Calculated properties

crystal & space group & method & result \\
\hline
intermetallic Ti$_4$VAu$_3$ & P4/mmm & r2SCAN & energy above hull 59 meV/atom; cohesive energy 4.55 eV/atom; states at Fermi level 0.93 per eV per atom; unenhanced Sommerfeld coefficient 17.44 mJ/(mol K²); density 10.45 g/cm³; formation energy with spin-orbit coupling -0.367 eV/atom \\
intermetallic Ba$_3$Ag$_2$Sn$_9$ & Immm & r2SCAN & energy above hull 102 meV/atom; cohesive energy 3.31 eV/atom; states at Fermi level 0.24 per eV per atom; unenhanced Sommerfeld coefficient 7.8 mJ/(mol K²); density 6.65 g/cm³; formation energy with spin-orbit coupling -0.363 eV/atom \\
ZnGaAl14 & Amm2 & r2SCAN & energy above hull 34 meV/atom; cohesive energy 3.38 eV/atom; states at Fermi level 0.37 per eV per atom; unenhanced Sommerfeld coefficient 13.9 mJ/(mol K²); density 3.34 g/cm³ \\
intermetallic PrMn$_4$Al$_8$ & I4/mmm & r2SCAN & energy above hull 14 meV/atom; states at Fermi level 0.33 per eV per atom; unenhanced Sommerfeld coefficient 10.0 mJ/(mol K²); density 4.61 g/cm³; net moment without 4f moments 0.00 μB per formula unit \\